First-principles data

Crystal	Symmetry	Method	Result
GeK2MgSe4	I-42m	r²SCAN+rVV10	electron density of states mass 0.57 m_e; effective density of conduction states at 300 K 1.1e+19 per cm³; distance to the next conduction band 2.08 eV; hole mass 1.0 m_e; hole density of states mass 3.6 m_e; effective density of valence states at 300 K 1.7e+20 per cm³
Cs2SnIBr3	I4mm	r²SCAN+rVV10	electron density of states mass 0.75 m_e; effective density of conduction states at 300 K 1.6e+19 per cm³; distance to the next conduction band 0.00 eV; hole mass 0.17 m_e; hole density of states mass 0.62 m_e; effective density of valence states at 300 K 1.2e+19 per cm³
FeO6Sn2Zn	P1	r²SCAN+U	electron density of states mass 0.25 m_e; effective density of conduction states at 300 K 3.2e+18 per cm³; distance to the next conduction band of its spin 2.14 eV; hole density of states mass 29 m_e; effective density of valence states at 300 K 3.9e+21 per cm³; distance to the next valence band of its spin 1.21 eV
C20H16O2	P-1	r²SCAN+rVV10	electron density of states mass 8.8 m_e; effective density of conduction states at 300 K 6.6e+20 per cm³; distance to the next conduction band 0.16 eV; hole mass 12 m_e; hole density of states mass 9.9 m_e; effective density of valence states at 300 K 7.8e+20 per cm³
Cl8InLi5	F-43m	DFT-r2SCAN	electron density of states mass 0.45 m_e; effective density of conduction states at 300 K 7.5e+18 per cm³; distance to the next conduction band 3.37 eV; hole mass 3.1 m_e; hole density of states mass 8.9 m_e; effective density of valence states at 300 K 6.6e+20 per cm³
K2MnH9	P-62m	DFT-r2SCAN	electron density of states mass 7.4 m_e; effective density of conduction states at 300 K 5.1e+20 per cm³; distance to the next conduction band 0.00 eV; hole mass 6.3 m_e; hole density of states mass 5.7 m_e; effective density of valence states at 300 K 3.4e+20 per cm³
Ba4Ge2Te5Se3	P1	r²SCAN+rVV10	electron density of states mass 1.6 m_e; effective density of conduction states at 300 K 5.2e+19 per cm³; distance to the next conduction band 0.29 eV; hole mass 0.54 m_e; hole density of states mass 0.75 m_e; effective density of valence states at 300 K 1.6e+19 per cm³
RaBe2As2	I4/mmm	DFT-r2SCAN	electron density of states mass 0.65 m_e; effective density of conduction states at 300 K 1.3e+19 per cm³; distance to the next conduction band 0.13 eV; hole mass 0.36 m_e; hole density of states mass 0.89 m_e; effective density of valence states at 300 K 2.1e+19 per cm³
barium aluminum tantalate	Fm-3m	DFT-r2SCAN	electron density of states mass 3.6 m_e; effective density of conduction states at 300 K 1.7e+20 per cm³; distance to the next conduction band 0.00 eV; hole mass 2.0 m_e; hole density of states mass 6.7 m_e; effective density of valence states at 300 K 4.3e+20 per cm³
C16H34N6O4S2	P-1	r²SCAN+rVV10	electron density of states mass 2.3 m_e; effective density of conduction states at 300 K 8.5e+19 per cm³; distance to the next conduction band 0.36 eV; hole mass 5.1 m_e; hole density of states mass 6.3 m_e; effective density of valence states at 300 K 4e+20 per cm³
AuKN4O12	P21/c	DFT-r2SCAN	electron density of states mass 31 m_e; effective density of conduction states at 300 K 4.4e+21 per cm³; distance to the next conduction band 0.00 eV; hole mass 42 m_e; hole density of states mass 15 m_e; effective density of valence states at 300 K 1.5e+21 per cm³
KNaO2Zn	C2/c	DFT-r2SCAN	electron density of states mass 0.37 m_e; effective density of conduction states at 300 K 5.7e+18 per cm³; distance to the next conduction band 2.73 eV; hole mass 3.9 m_e; hole density of states mass 6.6 m_e; effective density of valence states at 300 K 4.2e+20 per cm³
O13P3W2	P21/c	r²SCAN+U	electron density of states mass 11 m_e; effective density of conduction states at 300 K 9.5e+20 per cm³; distance to the next conduction band of its spin 0.00 eV; hole mass 5.8 m_e; hole density of states mass 7.9 m_e; effective density of valence states at 300 K 5.6e+20 per cm³
CdF4In2	I4/mmm	r²SCAN+rVV10	electron density of states mass 0.74 m_e; effective density of conduction states at 300 K 1.6e+19 per cm³; distance to the next conduction band 0.08 eV; hole mass 0.58 m_e; hole density of states mass 2.0 m_e; effective density of valence states at 300 K 7.3e+19 per cm³
AgPb2BrCl4	C2/m	r²SCAN+rVV10	electron density of states mass 1.0 m_e; effective density of conduction states at 300 K 2.6e+19 per cm³; distance to the next conduction band 0.24 eV; hole mass 1.8 m_e; hole density of states mass 5.7 m_e; effective density of valence states at 300 K 3.4e+20 per cm³
AlMnO5P	P21/c	r²SCAN+U	electron density of states mass 0.52 m_e; effective density of conduction states at 300 K 9.4e+18 per cm³; distance to the next conduction band of its spin 0.99 eV; hole mass 19 m_e; hole density of states mass 11 m_e; effective density of valence states at 300 K 9.4e+20 per cm³